Computed values

K2Cu2ZrTe4 (space group C222) by r²SCAN+rVV10 => energy above hull (E_hull) 14 meV per atom, cohesive energy E_c 3.75 eV/atom, D_calc 4.98 g/cm³, DFT+SOC formation energy -0.848 eV/atom
C13H11ClO3 (space group P21) by r²SCAN+rVV10 shifted to the HSE06 gap => refractive index (589 nm, nearly ⊥ bc plane) 1.82, refractive index (589 nm, 6° from c) 1.99, index of refraction for b-polarized light (589 nm) 2.04
Ca2ZrO2Se2 (space group I4/mmm) by SevenNet-0 (machine-learned potential) => C44 26.98 GPa, polycrystalline Poisson's ratio ν (Hill average) 0.275, polycrystalline longitudinal elastic wave velocity v_l 5.641 km s⁻¹, shear sound speed (polycrystalline) 3.141 km s⁻¹, θ_D from elastic constants 386.8 K
K5AuO2At2 (space group Pbam) by r²SCAN+rVV10 => Bader partial charge averaged over K sites 0.80 e, Bader partial charge averaged over Au sites 0.07 e, Bader partial charge averaged over O sites -1.25 e, Bader partial charge averaged over At sites -0.77 e
BaCaMg6 (space group Amm2) by DFT-r2SCAN => average volume per atom 30.0 Å³ per atom
RuGa2 (001) grown on CaCd2Sb2 (0001) by r²SCAN+rVV10 => work of separation per unit area 1.43 J m⁻², shortest nearest-neighbor distance across the interface 2.69 Å, dipole-induced potential shift at the interface 0.892 eV
MgLa2CoCd (space group P4/mmm) by PBEsol+DMFT => largest persistent d-electron local moment in the paramagnet 0.076 Bohr magnetons, maximum equal-time d-shell moment 1.337 Bohr magnetons, effective mass enhancement 1.058
Rb4La3BiS8 (space group R-3m) by r²SCAN+rVV10 shifted to the HSE06 gap => absorption threshold for vertical transitions at α = 1 μm⁻¹ 3.72 eV, computed excess of the optical onset over the energy gap 0.40 eV, absorption threshold for vertical transitions at α = 10 μm⁻¹ 3.87 eV, α_dir(589 nm) 0.00 per μm, ideal PCE at 0.5 μm absorber thickness (direct transitions only) 0.5 %